Simulation summary

formula	space group	functional	remark	result
GeMn3O8	Pmmm	r2SCAN	without scattering by spins	BTE-calculated LTC along the a axis at 300 K using r2SCAN 30.75 W/m·K; lattice contribution to the thermal conductivity along b at 300 K (Boltzmann transport, r2SCAN meta-GGA) 33.96 W/m·K; lattice thermal conductivity κ_L in the c direction at 300 K from the phonon BTE with the r2SCAN functional 65.57 W/m·K; directionally averaged lattice thermal conductivity κ_l at 300 K for a monoisotopic composition (Peierls–Boltzmann equation, r2SCAN) 44.23 W/m·K; highest principal lattice thermal conductivity (LTC) at 300 K from an r2SCAN phonon BTE calculation 65.57 W/m·K
K2Se4W	Pnma	r²SCAN+rVV10	-	shortest W–Se distance 2.30 Å; shortest K–Se distance 3.23 Å
OSb2Sr4	I4mm	MACE-MPA-0 (machine-learned potential)	doubtful; without LO-TO splitting	highest phonon wavenumber at q = 0 (without LO–TO splitting) 258 cm-1
interface of Al0.9375Ga0.0625As0.4375Sb0.5625 with InxGa1−xAs (x = 0.9375) on InAs0.25P0.75(110)	-	HSE06 with spin–orbit coupling	-	conduction-band offset (second layer minus the first layer) -1.037 eV; valence-band offset (first layer minus the second layer) -0.089 eV; theoretical bandgap of the first layer 1.507 eV; theoretical bandgap of the second layer 0.382 eV
Ca3IrNaO6	R-3c	r2SCAN	-	magnitude of the Ca quadrupole coupling constant 2.59 MHz; position of the highest-frequency peak in the calcium NQR spectrum 0.544 MHz; oxygen electric field gradient (V_zz) 8.71 ×10²¹ V/m²; EFG asymmetry parameter η at the O site 0.42; magnitude of the O quadrupole coupling constant 5.39 MHz; position of the highest-frequency peak in the oxygen NQR spectrum 1.57 MHz
AcMgNO	Pca2_1	r2SCAN	-	oxygen electric field gradient (V_zz) -1.46 ×10²¹ V/m²; EFG asymmetry parameter η at the O site 0.41; magnitude of the O quadrupole coupling constant 0.905 MHz; position of the highest-frequency peak in the oxygen NQR spectrum 0.263 MHz; nitrogen electric field gradient (V_zz) 0.63 ×10²¹ V/m²; EFG asymmetry parameter η at the N site 0.96
layered perovskite Nd2O7Ti2	-	r²SCAN shifted to the HSE06 gap	-	n at 589 nm along the indicatrix axis 3° from the crystallographic c axis 2.19; refractive index n for 589 nm light polarised nearly normal to the b–c plane 2.23; refractive index along the b axis at 589 nm 2.26
Al2Au4Mg3	C2/m	r2SCAN	-	average Bader volume of Mg 5.8 Å^3; average Bader volume of Au 31.4 Å^3; average Bader volume of Al 9.4 Å^3
MgZn(SO4)2	P21/c	r²SCAN shifted to the HSE06 gap	-	direct absorption edge (α = 1 μm⁻¹) 7.71 eV; theoretical energy difference ΔE (absorption onset minus band gap) 0.83 eV; direct absorption edge (α = 10 μm⁻¹) 8.28 eV; direct-transition absorption coefficient α(589 nm) 0.00 per μm; photovoltaic efficiency limit of a 0.5 μm film from direct optical transitions 0.0 %
P4/mmm iron platinum (100) on a R-3c lanthanum aluminate (10-14) substrate	-	r²SCAN+rVV10	-	shortest interatomic distance across the interface 2.01 Å; interface dipole barrier 0.156 eV
Ca2MnRh2	Immm	r²SCAN with spin–orbit coupling	-	MCA constant 1.11 MJ/m³; magnetocrystalline anisotropy energy 0.71 meV per magnetic atom
As3Sb	R3m	r²SCAN+rVV10	-	total DOS at the Fermi energy calculated with SOC 0.09 per eV per atom